compound  space group  experimental value  method  isobaric heat capacity C_p at 300 K (PBEsol) [J/(mol K)]
LiNi2Ga3  P-3m1  -  PBEsol, quasi-harmonic to first order, at constant pressure, with the electrons' part, if any  142.8
TcY3  Pnma, no. 62  -  PBEsol, quasi-harmonic to first order, at constant pressure, with the electrons' part, if any  100.0
PrB6  Pm-3m  -  PBEsol, quasi-harmonic to first order, at constant pressure  97.3
DyLi3Sb2  P-3m1, no. 164  -  PBEsol, quasi-harmonic to first order, at constant pressure, with the electrons' part, if any  139.2
Cu4NaP2  P4_2/mnm, no. 136  -  PBEsol, quasi-harmonic to first order, at constant pressure, with the electrons' part, if any  166.6
Bi2HgPb5  Pmmm, no. 47  -  PBEsol, quasi-harmonic to first order, at constant pressure, with the electrons' part, if any  216.8
CsCl-type CdTm  -  -  PBEsol, quasi-harmonic to first order, at constant pressure, with the electrons' part, if any  51.2
AgAuLa  Pnma, no. 62  -  PBEsol, quasi-harmonic to first order, at constant pressure, with the electrons' part, if any  76.8
B2MnMo  Amm2, no. 38  -  PBEsol, quasi-harmonic to first order, at constant pressure, with the electrons' part, if any  73.6
wurtzite CSi  -  CSi (α, wurtzite type, P63mc): heat capacity = 27.6 J/(mol K)  PBEsol, quasi-harmonic to first order, at constant pressure, with the electrons' part, if any  27.6
LaEuHf3N5  R3m  -  PBEsol, quasi-harmonic to first order, at constant pressure, with the electrons' part, if any  209
HgNNi3  Pm-3m, no. 221  -  PBEsol, quasi-harmonic to first order, at constant pressure  114.5